{"compound": "Al3GaS6", "space_group": "R3", "method": "WC", "volume of the conventional unit cell (hexagonal axes) [Å³]": 527.7, "number of formula units Z": 3}
{"compound": "EuZnAlP2", "space_group": "P21/m", "method": "SevenNet-0 (machine-learned potential)", "cell volume V (Z = 2) [Å³]": 202.6}
{"compound": "K2AsBr5", "space_group": "C2", "method": "PBEsol", "conventional cell volume [Å³]": 642.0, "number of atoms in the cell": 16, "volume per atom [Å³]": 40.13}
{"compound": "olivine-type Cd2GeO4", "space_group": "Pnma", "method": "B3LYP", "unit cell volume (28 atoms) [Å³]": 398.7, "volume per atom [Å³]": 14.24}
{"compound": "ScCu2Zn", "space_group": "Fm-3m", "method": "TM", "cell volume [Å³]": 227.0, "number of atoms in the cell": 16}
{"compound": "MnFe3", "space_group": "Pm-3m", "method": "PBEsol", "remark": "doubtful", "volume of the conventional unit cell [Å³]": 39.86, "number of formula units Z": 1}
{"compound": "TaPtAl", "space_group": "F-43m", "method": "r²SCAN+SOC", "unit cell volume (Z = 4) [Å³]": 219.2, "volume per atom [Å³]": 18.27}
{"compound": "BaGeTeO6", "space_group": "P312", "method": "r²SCAN+rVV10", "volume of the unit cell (9 atoms) [Å³]": 130.8, "volume per atom [Å³]": 14.53}
{"compound": "HfZr2TiS8", "space_group": "C222", "method": "WC", "volume of the conventional unit cell [Å³]": 525.3, "number of formula units Z": 2}
{"compound": "Ba5SrLa2In8", "space_group": "I4/mmm", "method": "PET-MAD-S 1.6 (machine-learned potential)", "cell volume [Å³]": 1148, "number of formula units Z": 2, "volume per atom [Å³]": 35.86}
{"compound": "Na6WO4(O2)2", "space_group": "P31m", "method": "r2SCAN", "unit-cell volume (15 atoms) [Å³]": 202.9}
{"compound": "Gd2Cu2Cd", "space_group": "P4/mbm", "method": "r2SCAN", "unit cell volume [Å³]": 215.0, "number of atoms in the cell": 10}